* LiYS2 in I41/amd: LDA unit cell volume (Z = 4) 307.4 Å³, volume per atom 19.22 Å³